MgZnTi2O6 (R3); r2SCAN meta-GGA; largest thickness-shear coupling k² 0.6 %; highest transverse thin-film piezoelectric coefficient e31,f 0.39 C/m²; energy harvesting figure of merit in the optimum orientation 0.75 GPa
Mg₃MnRh₃ (R3̄m, #166); r2SCAN meta-GGA; largest local spin moment inside an integration sphere 4.03 Bohr magnetons
TaWRuNi₅ (Amm2, #38); MACE-MPA-0 (machine-learned potential); volume per atom 12.6 A^3/atom
Bi2SSe2 (C2/m); rVV10 (remark: without LO-TO splitting); highest Γ-point phonon frequency 231 cm-1
A-type La₂O₃, ε_[11̄00] = +0.75%, uniaxial; r2SCAN meta-GGA; average Poisson strain -0.315 %
C₆H₂₀CuN₄O₆ (P1̄, #2); r2SCAN+rVV10; magnetization M 0.03 μB per atom
ScSiTe₃ (P3̄1m, #162), Sc vacancy (V_Sc), under the most favorable growth conditions for the defect; r2SCAN+rVV10 with HSE06 band edges (remark: further charges may be stable); formation energy (EF = Eg/2) 1.87 eV
a-Sn₂₂.₄In₈.₅Ga₄.₆O₆₄.₅; r2SCAN+rVV10 (remark: a learned potential made the glass); harmonic cV at 500 K 0.447 J/g·K; harmonic cV at 600 K 0.462 J/g·K
BeAlZrBO₆ (P1̄, #2); r2SCAN meta-GGA; ΔHf -3.19 eV atom⁻¹
Pr₂NiZrO₆ (P2₁/c, #14); r2SCAN+U; bulk elastic modulus 165 GPa
BaCa₂EuSb₂O (I4mm, #107); r2SCAN+rVV10; shortest Ca–O distance 2.40 Å; shortest Eu–O distance 2.49 Å; shortest Ba–O distance 3.24 Å; shortest Ca–Sb distance 3.28 Å
AgAuSb₂Te₂ (Cc, #9); r2SCAN+rVV10; bulk elastic modulus 34 GPa
Rb₃LaSm₂Te₆ (C2/m, #12); r2SCAN+rVV10; hole mass along the b-axis 0.45 m0; effective hole mass parallel to a 0.45 m0; hole effective mass perpendicular to the ab plane 2.5 m0
LaCoIr₂Ga₄ (R3̄m, #166); r2SCAN meta-GGA; average atomic basin volume of lanthanum from Bader analysis 23.1 Å3; average atomic basin volume of cobalt from Bader analysis 11.4 Å3; average atomic basin volume of iridium from Bader analysis 22.7 Å3; average atomic basin volume of gallium from Bader analysis 14.0 Å3
TiSnO₃ (P2₁/m, #11), native Sn interstitial (Snᵢ); r2SCAN+rVV10 with HSE06 band edges (remark: further charges may be stable); number of unpaired electrons (q = +4) 0.00; number of unpaired electrons (q = +2) 0.00; number of unpaired electrons (q = +1) 1; number of unpaired electrons (q = 0) 0.00
HfMoC₂ (P6₃/mmc, #194), (202̄1) slab; r2SCAN meta-GGA; surface energy σ 2.98 J/m²
Fr₂ThF₆ (Immm, #71); r2SCAN shifted to the HSE06 gap; long-wavelength limit of the optical refractive index n∞ 1.53; optical dielectric constant 2.35; n at 589 nm 1.54; Δn (long-wavelength limit) 0.008; optical birefringence at 589 nm 0.008; Abbe's number 81
BaCoSiO₆ (P312, #149); DFT-LDA (remark: not the ground state); computed band gap Eg 0.00 eV
polar orthorhombic HfO₂, Agᵢ diffusion, neutral, unpaired electrons: 1; HSE06 hybrid DFT (remark: this method missed its lab check); migration energy Em parallel to [0 0 1] 1.20 eV
BiSb₂Te₃ (P3̄m1, #164); r2SCAN+rVV10 (remark: may be too low, without LO-TO splitting); phonon cutoff frequency 176 cm-1
Ba₅Si₂N₆ (P2₁2₁2₁, #19); r2SCAN meta-GGA; max. EO coefficient rij 1.72 pm/V; largest EO figure of merit n³r 24.8 pm/V; highest n³r normalized by the relative permittivity in the field direction 1.25 pm/V
Sc₄Ni₂IrCu (R3̄m, #166); r2SCAN meta-GGA; second-order elastic constant C11 199 GPa; second-order elastic constant C12 86.4 GPa; second-order elastic constant C13 83.2 GPa; second-order elastic constant C33 197 GPa; second-order elastic constant C44 55.3 GPa; second-order elastic constant C14 -1.7 GPa
YMgInAl (Pmmm); r2SCAN meta-GGA; imaginary dielectric function ε2 (interband only) at 0.5 eV 23; imaginary dielectric function ε2 (interband only) at 0.75 eV 22; imaginary dielectric function ε2 (interband only) at 1 eV 18; imaginary dielectric function ε2 (interband only) at 1.25 eV 17; imaginary dielectric function ε2 (interband only) at 1.5 eV 26; imaginary dielectric function ε2 (interband only) at 2 eV 31
Cu₂HgSnTe₃S (Cm, #8), mobile holes (h⁺); r2SCAN + SOC (remark: The undoped crystal's own electrons and holes change the coefficient by 10 μV/K or more up to 10²⁰ per cm³ at 300 K, up to 10²⁰ at 600 K and up to 10²⁰ at 900 K, and the second set's often at heavier doping and lower temperature too. Those values, of which some even have their sign reversed, hang on the overlap, and on giving electrons and holes the same relaxation time. r2SCAN can close a real gap. HSE06 gives these bands a gap of 0.25 eV); thermoelectric power at 300 K and a carrier density of 1e+18 cm⁻³ 4 μV K⁻¹; thermoelectric power at 300 K and a carrier density of 1e+19 cm⁻³ 13 μV K⁻¹; thermoelectric power at 300 K and a carrier density of 1e+20 cm⁻³ 54 μV K⁻¹; thermoelectric power at 300 K and a carrier density of 1e+21 cm⁻³ 45 μV K⁻¹
a-Hf₂₀.₄La₇.₆Ti₆.₆O₆₅.₄; r2SCAN+rVV10 (remark: a learned potential made the glass); harmonic cV at 500 K 0.370 J/g·K; harmonic cV at 600 K 0.381 J/g·K
KY₃Ag₂Se₆ (C2/m, #12); r2SCAN+rVV10; hole mass along the b-axis 0.25 m0; mh at 7° to the (001) plane normal 0.49 m0; hole mass 7° off the a-axis 2.2 m0
Ti4TaRu (C2/m); r2SCAN meta-GGA; second-order elastic constant C46 -5.5 GPa
Ni₂CuTe₆ (C2/m, #12); rVV10 (remark: without LO-TO splitting); highest Γ-point phonon frequency 200 cm-1
BaMn(SO₄)₂ (R3̄, #148), absolute temperature 600 K; r2SCAN+U; intragrain lattice thermal conductivity along a for a grain size of 100 nm 1.2 W/m-K; κL along b in a single 100 nm grain 1.2 W/m-K; single-grain lattice thermal conductivity κl (c axis, 100 nm grain) 0.96 W/m-K
C₁₃H₁₃BrN₂O₂ (P2₁, #4); r2SCAN + SOC; valence-band spin splitting 0.00 meV; conduction-band spin splitting 4 meV
MgZnGa6 (P4/mmm); r2SCAN meta-GGA; reflectance at a wavelength of 450 nm 78 %; reflectance at a wavelength of 550 nm 78 %; reflectance at a wavelength of 633 nm 74 %; reflectance at a wavelength of 650 nm 74 %
TaSe₂ (R3̄m, #166), +0.8% (0001) biaxial strain; optB88-vdW; average DOS within approximately ±0.2 eV of the Fermi level 0.593 states/eV per atom; Fermi-surface average of vF 4.545 10⁵ m/s